Simulation summary

[r2SCAN] InGe3N5 (P21): unit cell volume (36 atoms) = 463.7 Å³
[PET-OMat-S (machine-learned potential)] YAl3N4 (Cmmm): unit cell volume (16 atoms) = 161.7 Å³
[rev-vdW-DF2] La2Pd2SiAs (P-6m2): unit cell volume = 135.9 Å³, number of formula units Z = 1
[r2SCAN] Sn2Nb2O7 (Iba2): unit cell volume (44 atoms) = 634.9 Å³, volume per atom = 14.43 Å³
[r2SCAN] Mn3Co2RuAs3 (Amm2): unit cell volume (Z = 2) = 246.8 Å³, volume per atom = 13.71 Å³
[r2SCAN] WNbSi2 (R-3m): unit cell volume (hexagonal axes) = 195.1 Å³, number of atoms in the cell = 12, volume per atom = 16.26 Å³
[r2SCAN] CuGaAlPN4 (I-4): unit cell volume (16 atoms) = 162.4 Å³, volume per atom = 10.15 Å³
[HSE06] Hf2Ti2Al3 (P6/mmm): unit cell volume (7 atoms) = 123.5 Å³
[PBE+D3(BJ)] Hf3TiSe8 (C2/m): unit cell volume = 559.4 Å³, number of formula units Z = 2
[r²SCAN+rVV10] PtAgAu4 (Cmcm): unit cell volume (Z = 4) = 407.3 Å³
[HSE12s] Cd3FeCu2O6 (C2/m) (remark: doubtful): unit cell volume = 279.4 Å³, number of atoms in the cell = 24, volume per atom = 11.64 Å³
[r2SCAN] RbK2OsO4 (I-4m2): unit cell volume (Z = 2) = 295.9 Å³